First-principles data

## RbLi2SbBr6 in R-3
PBEsol results
conventional cell volume (hexagonal axes, 30 atoms): 1003 Å³

## Ge7Si in P-4m2
rev-vdW-DF2 results
cell volume V: 188.8 Å³
number of atoms in the cell: 8
volume per atom: 23.60 Å³

## Ba2AuAgAs2 in Amm2
HSE06 results
unit-cell volume: 332.5 Å³
number of formula units Z: 2

## ordered Ba0.5Sr0.5HfO3 in Imm2
MACE-MPA-0 (machine-learned potential) results
volume of the conventional unit cell: 288.6 Å³
number of atoms in the cell: 20

## hcp Y in P63/mmc
PBEsol results
unit cell volume (2 atoms): 62.75 Å³
volume per atom: 31.37 Å³

## LiY2Si2 in P4/mbm
r2SCAN results
unit cell volume (10 atoms): 215.4 Å³
volume per atom: 21.54 Å³

## SnPbSeTe in Pmm2
MS1 results
unit cell volume: 126.2 Å³
number of formula units Z: 1
volume per atom: 31.54 Å³

## CaZnGe2O6 in R-3
PBEsol results
conventional cell volume (hexagonal axes, Z = 3): 370.9 Å³
volume per atom: 12.36 Å³

## VFe2Ni9 in Immm
MACE-MPA-0 (machine-learned potential) results
unit cell volume: 270.4 Å³
number of atoms in the cell: 24

## TiIrSi2 in P21/m
PET-OMat-S (machine-learned potential) results
unit cell volume: 115.3 Å³
number of formula units Z: 2

## C8H6Br2Cu2N4 in P21/c
r2SCAN+rVV10 results
unit cell volume (Z = 2): 539.4 Å³

## Na2ScGaS4 in I-4
MS-PBEl results
conventional cell volume: 413.8 Å³
number of formula units Z: 2

## Pb2AlNbO6 in P4/mmm
PBE results
cell volume V (10 atoms): 125.3 Å³
volume per atom: 12.53 Å³

## Cu2ScGaO4 in P-3m1
PBE results
conventional cell volume (8 atoms): 97.57 Å³

## Zn2MnWO6 in P21/c
PBEsol results
conventional cell volume: 210.8 Å³
number of atoms in the cell: 20

## LiLuCu2F8 in I422
r2SCAN+U results
conventional cell volume: 273.4 Å³
number of formula units Z: 2

## CeIr3Si2 in P6/mmm
r2SCAN results
volume of the conventional unit cell: 99.36 Å³
number of formula units Z: 1
volume per atom: 16.56 Å³

## TbHP4O12 in P21/c
r2SCAN results
conventional cell volume (Z = 4): 928.1 Å³

## PdNiSi2 in Pmc21
PBEsol results
volume of the conventional unit cell (8 atoms): 105.4 Å³

## ZrTaAu8 in Cmmm
LDA results
cell volume (Z = 2): 339.5 Å³
volume per atom: 16.97 Å³

## Lu5In3 in P63/mcm
revPBE results
unit cell volume (16 atoms): 447.8 Å³

## Ru2Ni2Ge3Si in Pm
LDA results
unit cell volume: 107.2 Å³
number of formula units Z: 1

## CaPdSb in Pnma
PBE results
conventional cell volume: 276.6 Å³
number of formula units Z: 4
volume per atom: 23.05 Å³

## Sn4Ta2O9 in P3m1
r2SCAN+rVV10 results
unit cell volume: 238.8 Å³
number of formula units Z: 1

## La4AgAl in P4/mmm
MACE-MPA-0 (machine-learned potential) results
unit cell volume (Z = 1): 185.6 Å³

## InPbTe2 in P4/mmm
AM05 results
unit cell volume: 127.5 Å³
number of formula units Z: 1

## Ga4GeAs2Se in I-42m
PBEsol0 results
cell volume V: 362.0 Å³
number of atoms in the cell: 16

## KInBiH in P3m1
vdW-DF2 results
unit cell volume: 129.2 Å³
number of formula units Z: 1
volume per atom: 32.31 Å³

## Fr6Te2S in I4/mmm
r2SCAN+rVV10 results
unit cell volume: 1003 Å³
number of formula units Z: 2

## Mg2BiN in R-3m
PBEsol results
unit cell volume (hexagonal axes, Z = 3): 209.1 Å³
volume per atom: 17.42 Å³

## GePS in Pnna
r2SCAN results
cell volume V: 567.6 Å³
number of atoms in the cell: 24

## Be5Pt in F-43m
PET-OMat-S (machine-learned potential) results
cell volume V: 213.5 Å³
number of formula units Z: 4